Calculated properties

CrVO4-type TiPO4
functional: r2SCAN+U
B/G: 1.60
longitudinal elastic wave velocity (vl): 7.45 km s⁻¹
transverse sound velocity: 4.35 km s⁻¹
mean sound velocity vm: 4.83 km s⁻¹
T_Debye: 641 K
κph,min: 1.8 W/m-K